Computed values

MnPaSeS2 [P21/m] by r2SCAN => Mn-site Vzz -2.36 ×10²¹ V/m², manganese electric field gradient (EFG) asymmetry parameter 0.09, magnitude of the Mn quadrupole coupling constant 18.8 MHz, max. NQR freq. (Mn) 5.65 MHz, Se-site Vzz -4.04 ×10²¹ V/m², selenium electric field gradient (EFG) asymmetry parameter 0.28
LuGaO₃ (lutetium gallium oxide) [P6₃cm] by r2SCAN => Ga-site Vzz -10.8 ×10²¹ V/m², gallium electric field gradient (EFG) asymmetry parameter 0.04, magnitude of the Ga quadrupole coupling constant 44.5 MHz, max. NQR freq. (Ga) 22.3 MHz
CoAg₃Zn₄ intermetallic [P4/mmm] by r2SCAN => Co-site Vzz 4.22 ×10²¹ V/m², cobalt electric field gradient (EFG) asymmetry parameter 0.00, magnitude of the Co quadrupole coupling constant 42.9 MHz, max. NQR freq. (Co) 9.19 MHz
BiCdSe2I [C2/m] by r2SCAN+rVV10 => Bi-site Vzz -31.9 ×10²¹ V/m², bismuth electric field gradient (EFG) asymmetry parameter 0.08, magnitude of the Bi quadrupole coupling constant 326 MHz, max. NQR freq. (Bi) 54.2 MHz, I-site Vzz -23.4 ×10²¹ V/m², iodine electric field gradient (EFG) asymmetry parameter 0.00
Fe₂PtCu intermetallic [Pmmn] by r2SCAN => Fe-site Vzz 2.35 ×10²¹ V/m², Cu-site Vzz -0.27 ×10²¹ V/m², magnitude of the Cu quadrupole coupling constant 1.44 MHz, max. NQR freq. (Cu) 0.726 MHz
xenotime-type ScAsO₄ by r2SCAN => Sc-site Vzz 1.77 ×10²¹ V/m², scandium electric field gradient (EFG) asymmetry parameter 0.00, magnitude of the Sc quadrupole coupling constant 9.41 MHz, max. NQR freq. (Sc) 2.02 MHz, As-site Vzz -3.69 ×10²¹ V/m², arsenic electric field gradient (EFG) asymmetry parameter 0.00
Hf₂ZrInC (hafnium zirconium indium carbide) [P4/mmm] by r2SCAN => Hf-site Vzz -58.0 ×10²¹ V/m², hafnium electric field gradient (EFG) asymmetry parameter 0.04, magnitude of the Hf quadrupole coupling constant 4727 MHz, max. NQR freq. (Hf) 1013 MHz, Zr-site Vzz -22.2 ×10²¹ V/m², zirconium electric field gradient (EFG) asymmetry parameter 0.00
CsMnScS₃ (cesium manganese scandium sulfide) [Cmcm] by r2SCAN+rVV10 => Cs-site Vzz 9.16 ×10²¹ V/m², cesium electric field gradient (EFG) asymmetry parameter 0.33, magnitude of the Cs quadrupole coupling constant 0.760 MHz, max. NQR freq. (Cs) 0.161 MHz, Mn-site Vzz -3.41 ×10²¹ V/m², manganese electric field gradient (EFG) asymmetry parameter 0.35
Ag₆MgF₁₂ (silver magnesium fluoride) [R-3] by r2SCAN => Ag-site Vzz -9.84 ×10²¹ V/m², silver electric field gradient (EFG) asymmetry parameter 0.71, Mg-site Vzz 0.47 ×10²¹ V/m², magnesium electric field gradient (EFG) asymmetry parameter 0.00, magnitude of the Mg quadrupole coupling constant 2.24 MHz, max. NQR freq. (Mg) 0.672 MHz
BaGd₂NiO₅ (barium gadolinium nickel oxide) [Immm] by r2SCAN+U => Ba-site Vzz -10.3 ×10²¹ V/m², barium electric field gradient (EFG) asymmetry parameter 0.90, magnitude of the Ba quadrupole coupling constant 58.7 MHz, max. NQR freq. (Ba) 33.0 MHz, Gd-site Vzz -13.8 ×10²¹ V/m², gadolinium electric field gradient (EFG) asymmetry parameter 0.48
YPd7As2 [I4/mmm] by r2SCAN => Y-site Vzz -0.45 ×10²¹ V/m², yttrium electric field gradient (EFG) asymmetry parameter 0.00, As-site Vzz 2.52 ×10²¹ V/m², arsenic electric field gradient (EFG) asymmetry parameter 0.00, magnitude of the As quadrupole coupling constant 18.9 MHz, max. NQR freq. (As) 9.46 MHz
Ti₂Pt₃Zn intermetallic [C2/m] by r2SCAN => Zn-site Vzz 0.39 ×10²¹ V/m², magnitude of the Zn quadrupole coupling constant 1.16 MHz, max. NQR freq. (Zn) 0.346 MHz
BaCaOsO₆ (barium calcium osmium oxide) [P312] by r2SCAN => Ba-site Vzz -3.21 ×10²¹ V/m², barium electric field gradient (EFG) asymmetry parameter 0.00, magnitude of the Ba quadrupole coupling constant 18.3 MHz, max. NQR freq. (Ba) 9.16 MHz, Ca-site Vzz 1.89 ×10²¹ V/m², calcium electric field gradient (EFG) asymmetry parameter 0.00
MgZr3PdPt2In2 [Amm2] by r2SCAN => Mg-site Vzz -0.20 ×10²¹ V/m², magnesium electric field gradient (EFG) asymmetry parameter 0.13, magnitude of the Mg quadrupole coupling constant 0.961 MHz, max. NQR freq. (Mg) 0.287 MHz, Pd-site Vzz 6.54 ×10²¹ V/m²
CsBBr3 [Pnnm] by r2SCAN+rVV10 => Cs-site Vzz 1.91 ×10²¹ V/m², cesium electric field gradient (EFG) asymmetry parameter 0.62, magnitude of the Cs quadrupole coupling constant 0.159 MHz, max. NQR freq. (Cs) 0.033 MHz, B-site Vzz -2.35 ×10²¹ V/m², boron electric field gradient (EFG) asymmetry parameter 0.01
Y₃Mn₂Fe₇ intermetallic [R-3m] by r2SCAN => Mn-site Vzz -2.55 ×10²¹ V/m², manganese electric field gradient (EFG) asymmetry parameter 0.00, magnitude of the Mn quadrupole coupling constant 20.3 MHz, max. NQR freq. (Mn) 6.10 MHz
NbRh₃In₂ intermetallic [P4/mmm] by r2SCAN => Nb-site Vzz 2.02 ×10²¹ V/m², niobium electric field gradient (EFG) asymmetry parameter 0.00, magnitude of the Nb quadrupole coupling constant 15.6 MHz, max. NQR freq. (Nb) 2.61 MHz, In-site Vzz -3.41 ×10²¹ V/m², indium electric field gradient (EFG) asymmetry parameter 0.00